Calculated properties

- Ra2SrIrO6 (Fm-3m): DFT-r2SCAN unit cell volume (40 atoms) 648.0 Å³
- CsRbThPbS$_{4}$ (P2/m, No. 10): DFT-PBEsol unit cell volume (Z = 1) 241.1 Å³
- Ge$_{7}$C (P3m1, No. 156): DFT-PBEsol cell volume (8 atoms) 159.8 Å³
- Ag2Ga3Al3 (R32): DFT-HSE06 cell volume V (hexagonal axes, 24 atoms) 418.1 Å³
- TaTi$_{2}$W$_{2}$Mo (Amm2, No. 38): r2SCAN+SOC volume of the unit cell (Z = 2) 196.0 Å³
- RbKCdBr$_{4}$ (Cmcm, No. 63): DFT-r2SCAN volume of the unit cell 1144 Å³, number of formula units Z 4
- Hf3InN4 (Pm-3m): PET-OMAD-S (machine-learned potential) volume of the unit cell (8 atoms) 94.11 Å³
- Ba2BiNiO6 (R-3m): r2SCAN+U volume of the unit cell (hexagonal axes, 60 atoms) 890.4 Å³
- Zr$_{3}$Te (I-4, No. 82): DFT-r2SCAN unit cell volume 735.7 Å³, number of formula units Z 8
- CdScSe$_{2}$ (P4/mmm, No. 123): DFT-PBEsol volume of the conventional unit cell 86.09 Å³, number of atoms in the cell 4
- PdPb2 (Pa-3): DFT-PBE unit-cell volume (12 atoms) 321.2 Å³
- KLiSb$_{2}$S$_{4}$ (Cmcm, No. 63): DFT-r2SCAN conventional cell volume 753.9 Å³, number of formula units Z 4, volume per atom 23.56 Å³
- Sr3AsBr3 (Pm-3m, no. 221): DFT-r2SCAN volume of the unit cell (7 atoms) 244.9 Å³, volume per atom 34.99 Å³
- In$_{5}$GaAs$_{6}$ (P3m1, No. 156): DFT-r2SCAN unit cell volume 330.8 Å³, number of atoms in the cell 12
- magnesium tin nitride (I-42d, No. 122): DFT-HSE06 conventional cell volume (16 atoms) 221.6 Å³
- chromium disulfide (Fmm2, No. 42): r2SCAN+D3(BJ) volume of the unit cell 195.5 Å³, number of atoms in the cell 12
- Ni2NdSi2 (I4/mmm, no. 139): DFT-r2SCAN unit-cell volume 155.9 Å³, number of formula units Z 2
- Pt$_{2}$CoCu$_{9}$ (P4/mmm, No. 123): DFT-PBEsol unit cell volume 144.3 Å³, number of atoms in the cell 12
- Ti4AlN5 (R-3m): DFT-PBE cell volume V (hexagonal axes, Z = 3) 282.0 Å³
- La$_{3}$NbO$_{7}$ (Cmmm, No. 65): SevenNet-0 (machine-learned potential) unit cell volume (Z = 2) 345.0 Å³
- antimony trioxide (P-3m1, No. 164): MACE-MPA-0 (machine-learned potential) cell volume V (Z = 1) 72.62 Å³
- Lu3ScPt5 (P-62m): DFT-PBE unit-cell volume (Z = 1) 175.9 Å³
- GdNbSiN$_{4}$ (P2$_{1}$/c, No. 14): DFT-r2SCAN unit-cell volume 361.8 Å³, number of formula units Z 4
- Ta$_{5}$NbN$_{3}$ (Cm, No. 8): DFT-r2SCAN unit cell volume 239.6 Å³, number of formula units Z 2, volume per atom 13.31 Å³